Computed values

Li2TiO3 (space group Cmmm) / WC / cell volume 111.3 Å³ / number of formula units Z 2
Rb3Sc8S12 (space group P2/m) / r²SCAN / volume of the unit cell (Z = 1) 526.0 Å³
Gd3AlO (space group Pm-3m) / r2SCAN+rVV10 / unit-cell volume 108.0 Å³ / number of atoms in the cell 5 / volume per atom 21.60 Å³
VP2 (space group C2/m) / r2SCAN+SOC / unit cell volume 163.5 Å³ / number of formula units Z 4
Ta3Ga2C2 (space group P-3m1) / r²SCAN / volume of the conventional unit cell (7 atoms) 99.05 Å³
CaMoO4 (space group I41/amd) / PET-OMat-S (machine-learned potential) / unit cell volume 368.4 Å³ / number of atoms in the cell 24 / volume per atom 15.35 Å³
CoNiSi2 (space group Pmm2) / PBEsol / unit cell volume 44.34 Å³ / number of formula units Z 1
EuHg2In (space group Fm-3m) / r²SCAN / volume of the unit cell (Z = 4) 404.0 Å³ / volume per atom 25.25 Å³
Ag2CdGeS3Te (space group Cm) / HSE06 / volume of the unit cell (16 atoms) 403.6 Å³ / volume per atom 25.22 Å³
K7Ba5Cu7O12 (space group C2/m) / r2SCAN+U / cell volume V 2447 Å³ / number of atoms in the cell 124
SrNiGe3 (space group I4mm) / PBEsol / unit cell volume 185.8 Å³ / number of formula units Z 2
NbTe2 (space group P-6m2) / HSE06+D3(BJ) / unit cell volume 287.6 Å³ / number of formula units Z 4 / volume per atom 23.97 Å³